formula & space group & system & method & remark & result & experimental value \\
\hline
Se0.5Te0.32Ge0.18 glass & - & - & r2SCAN+rVV10 & a learned potential made the glass & vibrational entropy S_vib at room temperature 5.30 k_B per atom; ZPVE 24.1 meV atom⁻¹ & - \\
amorphous Sn58In24Ga18 oxide & - & - & r2SCAN+rVV10 & a learned potential made the glass & vibrational entropy S_vib at room temperature 2.43 k_B per atom; ZPVE 67.4 meV atom⁻¹ & - \\
MoSi2-type ZnTi2 & I4/mmm & - & PBEsol+DMFT & - & Sommerfeld coefficient γ 8.646 mJ/(mol K²) & - \\
TaW & Imma & - & r2SCAN & - & constant-volume heat capacity at 50 K 13.8 J/(mol K); constant-volume heat capacity at 100 K 33.8 J/(mol K); constant-volume heat capacity at 200 K 45.0 J/(mol K); constant-volume heat capacity at 298 K 47.6 J/(mol K); constant-volume heat capacity at 600 K 49.4 J/(mol K); constant-volume heat capacity at 1000 K 49.6 J/(mol K) & - \\
Pu2MnCuO8 & Cmmm & - & r2SCAN & - & formation energy relative to the convex hull 148 meV atom⁻¹; E_coh 5.30 eV atom⁻¹; total DOS at the Fermi energy 0.34 per eV per atom; bare Sommerfeld coefficient 9.6 mJ/(mol K²); theoretical density 8.46 g/cc; formation energy with SOC -2.342 eV atom⁻¹ & - \\
Pu2PaNa3Se6 & C2/m & - & r2SCAN+rVV10 & - & formation energy relative to the convex hull 2 meV atom⁻¹; E_coh 4.52 eV atom⁻¹; total DOS at the Fermi energy 0.70 per eV per atom; bare Sommerfeld coefficient 19.9 mJ/(mol K²); theoretical density 6.60 g/cc; formation energy with SOC -1.674 eV atom⁻¹ & - \\
Mn4LaAs12 & Im-3 & - & r2SCAN & - & formation energy relative to the convex hull 85 meV atom⁻¹; E_coh 3.36 eV atom⁻¹; total DOS at the Fermi energy 0.40 per eV per atom; bare Sommerfeld coefficient 16.1 mJ/(mol K²); theoretical density 6.40 g/cc & - \\
NiSrGeN & P4/nmm & - & r2SCAN & - & formation energy relative to the convex hull 0.0 meV atom⁻¹; E_coh 4.44 eV atom⁻¹; total DOS at the Fermi energy 0.30 per eV per atom; bare Sommerfeld coefficient 2.80 mJ/(mol K²); theoretical density 5.94 g/cc & - \\
Tl4KI5 & Immm & - & r2SCAN+rVV10 & - & constant-volume heat capacity at 50 K 200 J/(mol K); constant-volume heat capacity at 100 K 234 J/(mol K); constant-volume heat capacity at 200 K 245 J/(mol K); constant-volume heat capacity at 298 K 248 J/(mol K); constant-volume heat capacity at 600 K 249 J/(mol K); constant-volume heat capacity at 1000 K 249 J/(mol K) & - \\
InZn2Ca6 & P-62m & - & r2SCAN+rVV10, harmonic, at constant volume & - & r2SCAN harmonic phonon heat capacity at 298 K 217.8 J/(mol K) & - \\
AuCu2Pd & Fm-3m & - & r2SCAN & - & formation energy relative to the convex hull 14 meV atom⁻¹; E_coh 3.95 eV atom⁻¹; total DOS at the Fermi energy 0.28 per eV per atom; bare Sommerfeld coefficient 2.68 mJ/(mol K²); theoretical density 12.95 g/cc; formation energy with SOC -0.134 eV atom⁻¹ & - \\
GeSiSe3 & P-31m & - & r2SCAN+rVV10 & - & constant-volume heat capacity at 50 K 45.5 J/(mol K); constant-volume heat capacity at 100 K 81.0 J/(mol K); constant-volume heat capacity at 200 K 106.5 J/(mol K); constant-volume heat capacity at 298 K 115.0 J/(mol K); constant-volume heat capacity at 600 K 122.0 J/(mol K); constant-volume heat capacity at 1000 K 123.5 J/(mol K) & - \\
Fe3Zr2Ge & P63/mmc & - & PBEsol+DMFT at 600 K with a fixed double counting & - & magnetic-ion contribution to the states at the poorer edge of the DMFT gap (0 if there is no gap or a wide band sets it) 0.00 %; electronic heat capacity coefficient by DMFT 109.8 mJ/(mol K²) & - \\
BaY2Zn6 & P6/mmm & - & r2SCAN & - & formation energy relative to the convex hull 104 meV atom⁻¹; E_coh 2.41 eV atom⁻¹; total DOS at the Fermi energy 0.57 per eV per atom; bare Sommerfeld coefficient 12.06 mJ/(mol K²); theoretical density 5.96 g/cc & - \\
Hf2NiGeTe5 & R-3m & - & PET-OMat, harmonic, at constant volume, on a structure that the potential relaxed and DFT didn't & - & MLIP harmonic CV(298 K) 217.8 J/(mol K) & - \\
MnNaKS3 & Cmcm & - & r2SCAN+rVV10 & - & formation energy relative to the convex hull 112 meV atom⁻¹; E_coh 3.49 eV atom⁻¹; total DOS at the Fermi energy 0.16 per eV per atom; bare Sommerfeld coefficient 2.34 mJ/(mol K²); theoretical density 2.45 g/cc & - \\
MoO2F & Cm & - & r2SCAN+U & - & total DOS at the Fermi energy 0.12 per eV per atom; bare Sommerfeld coefficient 1.16 mJ/(mol K²); theoretical density 4.20 g/cc & - \\
Sn2PdPt3Y2 & P3m1 & - & PBEsol+DMFT & - & Sommerfeld coefficient γ 8.392 mJ/(mol K²) & - \\
Ir3PdBa2O12 & R-3m & - & r2SCAN & - & formation energy relative to the convex hull 35 meV atom⁻¹; E_coh 4.85 eV atom⁻¹; total DOS at the Fermi energy 0.29 per eV per atom; bare Sommerfeld coefficient 12.2 mJ/(mol K²); theoretical density 7.79 g/cc; formation energy with SOC -1.335 eV atom⁻¹ & - \\
GaCuPtHf & F-43m & - & r2SCAN & - & formation energy relative to the convex hull 117 meV atom⁻¹; E_coh 5.36 eV atom⁻¹; total DOS at the Fermi energy 0.30 per eV per atom; bare Sommerfeld coefficient 2.84 mJ/(mol K²); theoretical density 13.5 g/cc; formation energy with SOC -0.661 eV atom⁻¹ & - \\
GaIrBa6 & Pm & - & r2SCAN & - & formation energy relative to the convex hull 77 meV atom⁻¹; E_coh 2.97 eV atom⁻¹; total DOS at the Fermi energy 0.75 per eV per atom; bare Sommerfeld coefficient 14.16 mJ/(mol K²); theoretical density 4.56 g/cc; formation energy with SOC -0.188 eV atom⁻¹ & - \\
Al4Au3Sr2Ge & P-4m2 & - & r2SCAN & - & formation energy relative to the convex hull 37 meV atom⁻¹; E_coh 3.84 eV atom⁻¹; total DOS at the Fermi energy 0.40 per eV per atom; bare Sommerfeld coefficient 9.5 mJ/(mol K²); theoretical density 7.42 g/cc; formation energy with SOC -0.654 eV atom⁻¹ & - \\
MnSO4 & Pmn21 & - & r2SCAN+U & - & constant-volume heat capacity at 50 K 18.6 J/(mol K); constant-volume heat capacity at 100 K 47.4 J/(mol K); constant-volume heat capacity at 200 K 79.2 J/(mol K); constant-volume heat capacity at 298 K 99.0 J/(mol K); constant-volume heat capacity at 600 K 129.0 J/(mol K); constant-volume heat capacity at 1000 K 141.0 J/(mol K) & MnSO4 (Cmcm): heat capacity = 100.42 J/(mol K) (298 K) \\
TaZrBa2O6 & Fm-3m & - & r2SCAN, harmonic, at constant volume & - & r2SCAN harmonic phonon heat capacity at 298 K 206 J/(mol K) & - \\
CaLaO2 & P-3m1 & - & PET-MAD, harmonic, on a structure that the potential relaxed and DFT didn't & - & upper edge divided by lower edge of the lowest-frequency gap in the phonon spectrum computed with a machine-learning force field (1 without a gap) 1; EZP (ML potential) 45.3 meV atom⁻¹; vibrational contribution to the entropy at T = 298 K (ML potential) 99.6 J/(mol K) & - \\
gamma′-Ni3Al & Pm-3m & +2% uniaxial strain along [001] & PBEsol+DMFT & - & Sommerfeld coefficient γ 21.424 mJ/(mol K²) & unstrained Ni3Al (Cu3Au type, Pm-3m): Sommerfeld coefficient = 10.74 ×10⁻⁴ k_B/K per atom (zero field, fit with spin-fluctuation term, low-temperature heat capacity) \\
Zr4Fe7Ge6 & Im-3m & +3% biaxial strain in the (001) plane & PBEsol+DMFT & - & Sommerfeld coefficient γ 191.2 mJ/(mol K²) & - \\
Zr2PdAl3 & R-3m & - & PBEsol+DMFT & - & Sommerfeld coefficient γ 15.828 mJ/(mol K²) & - \\
MnRuSn4 & I4/mcm & - & r2SCAN & - & formation energy relative to the convex hull 0.0 meV atom⁻¹; E_coh 3.90 eV atom⁻¹; total DOS at the Fermi energy 0.11 per eV per atom; bare Sommerfeld coefficient 1.56 mJ/(mol K²); theoretical density 8.41 g/cc; formation energy with SOC -0.134 eV atom⁻¹ & - \\
GeSbS & Pnna & - & r2SCAN+rVV10 & - & S_vib(50 K) 17.7 J/(mol K); S_vib(100 K) 42.0 J/(mol K); S_vib(200 K) 80.4 J/(mol K); S_vib(298 K) 106.8 J/(mol K); S_vib(600 K) 156.9 J/(mol K); S_vib(1000 K) 194.7 J/(mol K) & - \\
NiScAs & F-43m & - & r2SCAN, harmonic & - & r2SCAN ratio of the top to the bottom of the first phonon gap (1 if gapless) 1.17; zero-point energy (r2SCAN) 37.4 meV atom⁻¹; r²SCAN-calculated S_vib at 298 K 83.7 J/(mol K) & - \\
Bi2Pd6Sr3Sb & P-3m1 & - & r2SCAN & - & formation energy relative to the convex hull 57 meV atom⁻¹; E_coh 3.77 eV atom⁻¹; total DOS at the Fermi energy 0.34 per eV per atom; bare Sommerfeld coefficient 9.7 mJ/(mol K²); theoretical density 8.30 g/cc; formation energy with SOC -0.669 eV atom⁻¹ & - \\